Al4Sb3As in P-43m, no. 215, antimony vacancy, at the chemical potential limit most favorable to the defect
functional: r²SCAN+rVV10 with HSE06 band edges
remark: further charges may be stable
formation energy with the Fermi level at midgap: 2.96 eV

SrY2O4 in Cmcm, no. 63, strontium-on-yttrium antisite, at the chemical potential limit most favorable to the defect
functional: r²SCAN with HSE06 band edges
remark: further charges may be stable
formation energy with the Fermi level at midgap: 0.20 eV

La2MgZnTe5 in Cmc2_1, no. 36, substitutional aluminum on the magnesium site, at the chemical potential limit most favorable to the defect
functional: r²SCAN+rVV10 with HSE06 band edges
remark: further charges may be stable
formation energy with the Fermi level at midgap: 0.43 eV

ZnInAlO4 in Cmcm, no. 63, zinc-on-indium antisite, at the chemical potential limit most favorable to the defect
functional: r²SCAN with HSE06 band edges
remark: further charges may be stable
formation energy with the Fermi level at midgap: 1.07 eV

CaZnOS in P63mc, Ca vacancy, in the growth that favours it most
functional: r²SCAN with HSE06 band edges
formation energy with the Fermi level at midgap: 2.42 eV

wurtzite-stannite Cu2MgSiS4, substitutional cobalt on the magnesium site, at the chemical potential limit most favorable to the defect
functional: r²SCAN with HSE06 band edges
formation energy with the Fermi level at midgap: 0.03 eV

PdSO4 in C2/c, no. 15, substitutional fluorine on the oxygen site, 8f (0.01, 0.22, 0.09), growth conditions giving the lowest defect formation energy
functional: r²SCAN with HSE06 band edges
remark: further charges may be stable
formation energy with the Fermi level at midgap: 1.63 eV

hexagonal CdTe, substitutional nitrogen on the tellurium site, at the chemical potential limit most favorable to the defect
functional: r²SCAN+rVV10 with HSE06 band edges
formation energy with the Fermi level at midgap: 2.85 eV